Computed values

Within LDA, Al2GaN3 [I4/mmm] is found to have a directionally averaged hole effective mass (harmonic mean) of 0.732 mₑ.
Ba2ZnWO6 [Fm-3m] (temperature: 300, carriers: holes, doping: 19) was studied in AMSET in r²SCAN with spin-orbit coupling, where its AMSET-predicted Seebeck coefficient α at n_h = 10¹⁹ cm⁻³ and T = 300 K equals 472 μV/K.
Within r²SCAN, CuHLaSn [P-3m1] is found to have a density ρ of 7.01 g cm⁻³, an energy relative to the most stable decomposition products of 29 meV/atom, a cohesion energy of 3.95 eV atom⁻¹ and a total density of states (TDOS) at E_F of 0.43 per eV per atom.
Within r²SCAN+rVV10, BeCa2CrN4 [I-4] is found to have a magnetization M of 0.00 μB/atom.